Computed values

We ran r2SCAN meta-GGA on BaMgIn3 (I-4m2, No. 119) ((001) plane strained biaxially by +0.5%) and found that its lowest optical-branch frequency at the BZ center (negative for an imaginary mode) is 47.03 1/cm.
We ran r²SCAN+rVV10 on Ga2AlTe3 (C2/m, No. 12) and found that its effective mass of electrons in the layer plane is 0.29 m₀, its DOS effective mass md* of the conduction band is 0.85 m₀, its electron effective density of states (Nc) at 300 K is 2e+19 cm⁻³, its splitting between the lowest and second-lowest conduction bands is 0.03 eV, its mh* is 0.60 m₀ and its mh* (∥ layers) is 0.95 m₀.